Simulation summary

We ran PBEsol on AgAlTiO₄ [I4̄] and found that its volume of the conventional unit cell (Z = 6) is 626.1 Å³ and its volume per atom is 14.91 Å³.
We ran PBEsol+D3 on BSiPN₄ [R3] and found that its unit cell volume (hexagonal axes, Z = 3) is 250.0 Å³.
We ran HSE06 on SrCuSCl [P4/nmm] and found that its unit cell volume is 170.1 Å³ and its number of formula units Z is 2.
When LiFeAs [P4/nmm] is calculated with r²SCAN+rVV10, the conventional cell volume (6 atoms) is 92.82 Å³.
When TbFe4Sb12 [Im-3] is calculated with PBE, the volume of the conventional unit cell (34 atoms) is 770.4 Å³ and the volume per atom is 22.66 Å³.
We ran PBEsol on HfIrSn [F4̄3m] and found that its unit cell volume is 249.1 Å³, its number of formula units Z is 4 and its volume per atom is 20.76 Å³.
When MgK₂ZnF₆ [Fm3̄m] is calculated with r2SCAN, the unit-cell volume is 517.1 Å³ and the number of atoms in the cell is 40.
We ran HSE06 on MgAlInPbO₆ [R3] and found that its volume of the unit cell (hexagonal axes) is 338.4 Å³ and its number of formula units Z is 3.
We ran PBEsol on CoNi₂Cu [R3̄m] and found that its unit-cell volume (hexagonal axes) is 127.1 Å³ and its number of formula units Z is 3.
When CaNi₃B₂ [P6₄22] is calculated with r2SCAN, the unit cell volume (Z = 3) is 193.1 Å³ and the volume per atom is 10.73 Å³.
When TaNb₆WC₄ [P3m1] is calculated with HSE06, the unit cell volume is 164.0 Å³ and the number of atoms in the cell is 12.
When rocksalt zirconium nitride is calculated with PBE, the volume of the unit cell (8 atoms) is 97.10 Å³.